{"formula": "As2S1.875Se1.125", "sg": "P2_1/c, No. 14", "case": "random solid solution", "xc": "HSE06", "gap from the valence-band maximum to the Γ-point conduction-band edge [eV]": 2.41, "energy gap Eg from the VBM to the CB valley at k ≈ (0.23, 0.31, −0.28) [eV]": 2.45}